VNiPt (Pmmn, #59)
functional: r²SCAN
unscreened free-electron (Drude) plasma energy: 4.91 eV
lowest of the three principal unscreened plasma energies: 1.96 eV
lowest plasmon energy: 12.98 eV
solar absorptance of an opaque sample: 37 %
luminous transmittance T_lum for a 10 nm thin film: 10 %
hyperbolic window width: 0.00 eV

NaUCl₆ (C2/m, #12)
functional: r2SCAN+rVV10
calculated smallest valence-to-conduction band separation at the same k-point: 1.63 eV
calculated E_gap with SO coupling: 1.39 eV